Simulation summary

compound, symmetry, case, method, remark, result, experiment
two-layer LaGeI slab, -, -, r²SCAN+rVV10, -, separation energy per unit area 0.219 J/m^2; ks 9.2 GPa/nm; gap between the layers' outermost nuclei 3.373 Å, -
beta-MoSi2(10-11) slab, #180, "terminated by 2 Si over Si, from the bulk band edges", hybrid DFT (HSE06), -, surface electron affinity (EA) 4.25 eV, -
LiBa4Ta3O12, Im-3m, -, GW (G0W0@r²SCAN), -, onset of the high-absorption region (α ≥ 10/μm) 5.046 eV; R(589 nm) 12.49 %; refractive index at a wavelength of 589 nm 2.093; imaginary part of the refractive index at 589 nm 0.000; refractive index at a wavelength of 193 nm 2.389; imaginary part of the refractive index at 193 nm 0.941, -
hexagonal ReTc3, #194, -, DFT (r2SCAN), -, formation energy per atom 0.00 eV per atom, -
P4/mmm CoPt(101) on P21/c La2SiO5(010), -, -, r²SCAN+rVV10, this method failed a lab check: work of separation, work of separation per unit area 1.14 J/m^2, -
P4/mmm TiAlN2(001) [rock salt (100)] on P63mc InN(11-20), -, -, r²SCAN+rVV10, this method failed a lab check: work of separation, work of separation per unit area 2.66 J/m^2, -
ZrSiO4, I41/amd, -, hybrid DFT (HSE06), -, calculated energy band gap 6.52 eV, "band gap = 6.5 eV (body-centred tetragonal, approximate experimental value)"
rhombohedral Sc4Ru3Sn, #166, -, DFT (r2SCAN), -, elastic shear modulus 50.6 GPa; Young modulus 135 GPa; Poisson ratio (ν) 0.33; mass per unit volume 7.09 g/cc; bulk modulus 132 GPa; universal elastic anisotropy (AU) 0.38, -
orthorhombic NbNi2, #71, -, TM, -, formation energy per atom -0.23 eV per atom, -
Pb8SSe7, P-6m2, -, PET-OMat-S (machine-learned potential), -, formation energy per atom -0.49 eV per atom, -
monoclinic CsCoMnCl6, #5, -, r²SCAN+U+rVV10, -, n(Cl 3p) per atom summed over filled states 5.6; centre of gravity of the occupied Cl 3p states with respect to the top of the valence band -2.15 eV, -
K2PdF4, C2/m, -, DFT (r2SCAN), -, "hole effective mass along c 25 m_e; m*h,b 35 m_e", -
rhombohedral CdInPS, #160, -, GW (G0W0@r²SCAN), -, calculated energy band gap 1.69 eV, -
monoclinic Ca4Sn2Te7Se, #6, -, WC, -, calculated energy band gap 0.00 eV, -
monoclinic BaAu2GeTe2Se2, #5, -, r²SCAN+rVV10 shifted to the HSE06 gap, -, "nb(589 nm) 3.15; n (λ = 589 nm, E nearly ⊥ ab) 3.22; n(589 nm) at 5° from the a axis 3.52", -
TaCoAs, Pnma, -, r²SCAN+SOC, -, orbital moment μL of Co for spins parallel to the c axis 0.058 Bohr magnetons, -